Simulation summary

TiK₂F₆ in #164, holes in the valence band
functional: HSE06+SOC
remark: The holes are so heavy that they may hop rather than move in bands, which the calculation assumes
S (300 K, doping 1e+18 cm⁻³): 863 uV/K
S (300 K, doping 1e+19 cm⁻³): 665 uV/K
S (300 K, doping 1e+20 cm⁻³): 466 uV/K
S (300 K, doping 1e+21 cm⁻³): 268 uV/K

CuPd₂Y₂ in #12
functional: r²SCAN
energy width ΔE of the hyperbolic window: 0.00 eV
average interband ε₂ between 800 and 2500 nm: 35

Ce3Ni6Si2 in Im-3m
functional: r²SCAN
average Ce Bader charge: 1.13 e
average Ni Bader charge: -0.39 e
average Si Bader charge: -0.50 e

BiSc₃B₄O₁₂ in #155
functional: r²SCAN
B/G: 2.89
compressional wave velocity: 7.36 km s⁻¹
speed of sound (transverse waves): 3.58 km s⁻¹
v_m: 4.03 km s⁻¹
Debye temp.: 539 K
minimum phonon thermal conductivity: 1.6 W/m-K